First-principles data

Task: estimate the rSCAN result for disodium selenide in P-3m1.
Answer: unit-cell volume (3 atoms) 93.07 Å³